- V2H (C2/m): DFT (PBEsol) unit-cell volume (6 atoms) 55.87 Å³
- K2Ag2ThS4 (C2/m): DFT (r2SCAN) unit-cell volume 454.8 Å³, number of formula units Z 2
- Ag2CdSiSSe3 (Cm): WC unit-cell volume 385.2 Å³, number of formula units Z 2
- Sr3CaZn2N4 (Amm2): DFT (PBEsol) unit-cell volume 359.2 Å³, number of formula units Z 2
- K3Ta2AsSe11 (Cc): hybrid DFT (HSE06) unit-cell volume (68 atoms) 2019 Å³, volume per atom 29.69 Å³
- Tm2O3 (Ia-3): hybrid DFT (HSE06) unit-cell volume (Z = 16) 1122 Å³
- LaPt4In (F-43m): MACE-MPA-0 (machine-learned potential) unit-cell volume (24 atoms) 465.0 Å³
- Hf5C4N (R-3m): MACE-MPA-0 (machine-learned potential) unit-cell volume (hexagonal axes) 371.0 Å³, number of formula units Z 3